Compound; Symmetry; Theory; Result
CaPdGaGe₂; I4̄m2, tetragonal; r2SCAN; "PDOS(EF) of calcium 3d orbitals per eV per atom of Ca 0.24; PDOS(EF) of palladium 4d orbitals per eV per atom of Pd 0.21; PDOS(EF) of gallium 4s orbitals per eV per atom of Ga 0.083; PDOS(EF) of gallium 4p orbitals per eV per atom of Ga 0.10; PDOS(EF) of germanium 4s orbitals per eV per atom of Ge 0.042; PDOS(EF) of germanium 4p orbitals per eV per atom of Ge 0.24"
K₂TiO₂(O₂); C222₁, orthorhombic; HSE06; volume per atom 14.8 Å³ per atom
KSrMg₄; F4̄3m, cubic; mBEEF; volume per atom 32.4 Å³ per atom
ScZnGa₅; P4/mmm, tetragonal; r2SCAN; "second-order elastic constant C11 99.6 GPa; second-order elastic constant C12 45.2 GPa; second-order elastic constant C13 69.8 GPa; second-order elastic constant C33 97.6 GPa; second-order elastic constant C44 28.5 GPa; second-order elastic constant C66 16.8 GPa"